Ta5Al3B in P63/mcm was studied in DFT (r2SCAN), where its mean Bader charge (Ta) equals 0.42 e, its mean Bader charge (Al) equals -0.17 e and its mean Bader charge (B) equals -1.59 e.
Within DFT (r2SCAN), In4Au3La in P4/mmm is found to have a mean Bader charge (La) of 1.68 e, a mean Bader charge (Au) of -1.16 e and a mean Bader charge (In) of 0.45 e.
Within DFT (r2SCAN), IrYSrO6 in P-31c is found to have a mean Bader charge (Sr) of 1.69 e, a mean Bader charge (Y) of 2.25 e, a mean Bader charge (Ir) of 2.44 e and a mean Bader charge (O) of -1.06 e.
InFr3S3 in C2/m was studied in r²SCAN+rVV10, where its mean Bader charge (Fr) equals 0.80 e, its mean Bader charge (In) equals 1.25 e and its mean Bader charge (S) equals -1.22 e.
Within r²SCAN+rVV10, SmRb3P2S8 in P2_1 is found to have a mean Bader charge (Rb) of 0.84 e, a mean Bader charge (Sm) of 1.97 e, a mean Bader charge (P) of 1.63 e and a mean Bader charge (S) of -0.97 e.
Within r²SCAN+U, BaEr2CoO5 in Immm is found to have a mean Bader charge (Ba) of 1.54 e, a mean Bader charge (Er) of 2.14 e, a mean Bader charge (Co) of 1.31 e and a mean Bader charge (O) of -1.43 e.
Within r²SCAN+rVV10, ThCe2Rb3Se6 in C2/m is found to have a mean Bader charge (Rb) of 0.78 e, a mean Bader charge (Ce) of 1.73 e, a mean Bader charge (Th) of 2.18 e and a mean Bader charge (Se) of -1.33 e.
Ac3I2O10 in I4/mmm was studied in DFT (r2SCAN), where its mean Bader charge (Ac) equals 2.37 e, its mean Bader charge (I) equals 2.78 e and its mean Bader charge (O) equals -1.27 e.
AlGaAuCa in Amm2 was studied in DFT (r2SCAN), where its mean Bader charge (Ca) equals 1.37 e, its mean Bader charge (Au) equals -2.22 e, its mean Bader charge (Ga) equals -0.25 e and its mean Bader charge (Al) equals 1.10 e.
La2TiPd3Sn4 in P-4m2 was studied in DFT (r2SCAN), where its mean Bader charge (La) equals 1.58 e, its mean Bader charge (Ti) equals 1.18 e, its mean Bader charge (Pd) equals -1.03 e and its mean Bader charge (Sn) equals -0.31 e.
Within DFT (r2SCAN), CuPtSr in Imma is found to have a mean Bader charge (Sr) of 1.30 e, a mean Bader charge (Pt) of -1.13 e and a mean Bader charge (Cu) of -0.16 e.
Within DFT (r2SCAN), Sc4SiSe2 in Cmcm is found to have a mean Bader charge (Sc) of 1.41 e, a mean Bader charge (Si) of -2.29 e and a mean Bader charge (Se) of -1.67 e.
Within r²SCAN+rVV10, C10H8CuN2O6PV in P-1 is found to have a mean Bader charge (O) of -1.28 e.
HfSr4P4 in P-43n was studied in r²SCAN+rVV10, where its mean Bader charge (Sr) equals 1.44 e, its mean Bader charge (Hf) equals 1.64 e and its mean Bader charge (P) equals -1.85 e.
URbCl5 in C2/c was studied in r²SCAN+U, where its mean Bader charge (Rb) equals 0.90 e, its mean Bader charge (U) equals 2.44 e and its mean Bader charge (Cl) equals -0.67 e.
Within DFT (r2SCAN), BaAg2Ge2 in I4/mmm is found to have a mean Bader charge (Ba) of 1.28 e, a mean Bader charge (Ag) of -0.23 e and a mean Bader charge (Ge) of -0.41 e.